VRhSb [F-43m, no. 216] | r²SCAN | unit cell volume: 223.3 Å³ | number of formula units Z: 4 | volume per atom: 18.61 Å³
TiWO4 [P21/m] | r²SCAN | unit cell volume (36 atoms): 387.4 Å³
stannite-type Cu2CdGeTe4 | LDA | unit cell volume (16 atoms): 442.0 Å³
Lu2Sc2NH4 [P-3m1, no. 164] | PBE | unit cell volume (9 atoms): 111.4 Å³
Ta16S33 [R3m, no. 160] | r2SCAN+rVV10 | unit cell volume (hexagonal axes): 3000 Å³ | number of atoms in the cell: 147 | volume per atom: 20.41 Å³
TiNb2WN4 [Pmm2] | mBEEF | unit cell volume: 80.43 Å³ | number of formula units Z: 1
NiZr7Te14 [P-3, no. 147] | r²SCAN | unit cell volume: 650.8 Å³ | number of formula units Z: 1
Sc6Ru2Li3Ag [I4mm, no. 107] | PBEsol | unit cell volume (Z = 2): 452.2 Å³ | volume per atom: 18.84 Å³
Zn2Si2As3P [C2] | PBEsol | unit cell volume (16 atoms): 330.8 Å³
TaWAl10 [P312] | rSCAN | unit cell volume (12 atoms): 185.6 Å³ | volume per atom: 15.46 Å³
Li2SnSe2 [P-3m1] | HSEsol | unit cell volume: 107.6 Å³ | number of formula units Z: 1
C15 ZrV2 [Fd-3m, no. 227] | LAK | unit cell volume: 441.1 Å³ | number of atoms in the cell: 24
Pb5SSe2Te2 [R3m, no. 160] | r²SCAN | unit cell volume (hexagonal axes): 927.7 Å³ | number of formula units Z: 3
CoCu2 [P2/m] | PBEsol | unit cell volume: 66.24 Å³ | number of atoms in the cell: 6
Ta2Ga [I4/mmm, no. 139] | r²SCAN | unit cell volume: 101.9 Å³ | number of atoms in the cell: 6
RbTlBr3 [P2_1/c, no. 14] | r2SCAN+rVV10 | unit cell volume (Z = 4): 752.4 Å³